First-principles data

r2SCAN predicts that the (100) surface plane of Np2Co2In intermetallic in P4/mbm (outermost layer a half layer of In, subsurface Co) has a tensile surface stress τ averaged over in-plane directions of 0.7 N/m.
r2SCAN gives the (101) surface plane of K4GeO4 (potassium orthogermanate) in P-1 (outermost layer K, subsurface K and 2 O) a tensile surface stress τ averaged over in-plane directions of 0.0 N/m.
r2SCAN+rVV10 predicts that the (001) surface plane of EuCl2 (europium(II) chloride) in Pnma (outermost layer Cl, subsurface Eu, Cl and Cl) has a tensile surface stress τ averaged over in-plane directions of 0.0 N/m.
r2SCAN+U predicts that the (110) surface of BaNiO2 in Cmcm (ending in Ba over O) has a tensile surface stress τ averaged over in-plane directions of 1.4 N/m.
r2SCAN+rVV10 predicts that the (110) surface plane of Cs2CrCl4 (cesium tetrachlorochromate(II)) in I4/mmm (outermost layer a half layer of Cl, subsurface Cs2CrCl2) has a tensile surface stress τ averaged over in-plane directions of 0.2 N/m.
r2SCAN gives the (010) surface plane of Ca2RhCuGa intermetallic in Imm2 (outermost layer Ca, subsurface RhCuGa) a tensile surface stress τ averaged over in-plane directions of 1.4 N/m.
r2SCAN gives the (021) surface of Cu5As2 in Ibam (ending in 2 Cu over CuAs2) a tensile surface stress τ averaged over in-plane directions of 0.8 N/m.
r2SCAN+U gives the (0001) surface of CsFe3(SeO3)2F6 in P-3m1 (ending in half a plane of Cs over 3 O) a tensile surface stress τ averaged over in-plane directions of -0.2 N/m.
r2SCAN predicts that the (101) EuCuTeF surface in P4/nmm (outermost layer Te, subsurface CuF) has a tensile surface stress τ averaged over in-plane directions of 0.3 N/m.
r2SCAN gives the (001) surface plane of DyCuSb2 (dysprosium copper antimonide) in P4/nmm (outermost layer a half layer of Sb, subsurface Dy) a tensile surface stress τ averaged over in-plane directions of 0.3 N/m.
r2SCAN predicts that the (100) surface plane of Pr2Ni2Cd intermetallic in P4/mbm (outermost layer a half layer of Cd, subsurface Ni) has a tensile surface stress τ averaged over in-plane directions of 0.7 N/m.
r2SCAN+rVV10 gives the (101) ordered SrSe0.25S0.75 surface in C2/m (outermost layer Sr4SeS3, subsurface Sr4SeS3) a tensile surface stress τ averaged over in-plane directions of 0.9 N/m.
r2SCAN predicts that the (0001) surface plane of Mg2Pd3Sn intermetallic in P-3m1 (outermost layer a half layer of Sn, subsurface Pd) has a tensile surface stress τ averaged over in-plane directions of 1.1 N/m.
r2SCAN gives the (100) surface of GdIr2 in Fd-3m (ending in half a plane of Ir over Gd) a tensile surface stress τ averaged over in-plane directions of 2.4 N/m.
r2SCAN gives the (100) surface plane of Tm3Os intermetallic in Pnma (outermost layer 2 Tm, subsurface Os) a tensile surface stress τ averaged over in-plane directions of 1.1 N/m.
r2SCAN predicts that the (101) surface plane of W2B (ditungsten boride) in I4/mcm (outermost layer W, subsurface B) has a tensile surface stress τ averaged over in-plane directions of 4.3 N/m.